Simulation summary

Hf3ZrSn2O2 [C2] by DFT (PBEsol) → volume of the unit cell (16 atoms) 296.1 Å³
cesium manganese chloride (CsMnCl3) [R-3m] by DFT-LDA (remark: not the ground state) → volume of the unit cell (hexagonal axes, 45 atoms) 1134 Å³, volume per atom 25.20 Å³